[PET-OMAD-S+D3(BJ) (machine-learned potential)] Sb₄S₃Te₃ in Cm, no. 8: volume of the unit cell = 520.7 Å³, number of formula units Z = 2
[PBE+D3(BJ)] BiAsSe₂Te in R3m, no. 160: volume of the unit cell (hexagonal axes) = 400.0 Å³, number of atoms in the cell = 15, volume per atom = 26.67 Å³
[DFT (PBEsol)] VTi₃Si₄ in Pmmm, no. 47: volume of the unit cell = 110.1 Å³, number of formula units Z = 1
[DFT-LDA] cubic ZrCaO₃ in Pm-3m, no. 221: volume of the unit cell (Z = 1) = 66.40 Å³
[r2SCAN meta-GGA] Sc4CO3 in Pm-3m: volume of the unit cell (Z = 1) = 91.04 Å³, volume per atom = 11.38 Å³
[DFT (PBE)] In₅PAs₂Sb₂ in R3m, no. 160: volume of the unit cell (hexagonal axes) = 949.3 Å³, number of atoms in the cell = 30
[r2SCAN meta-GGA] Ag₂CaGeO₄ in I222, no. 23: volume of the unit cell (Z = 2) = 226.3 Å³
[MACE-MPA-0 (machine-learned potential)] Ni₈W in I4/mmm, no. 139: volume of the unit cell (18 atoms) = 204.8 Å³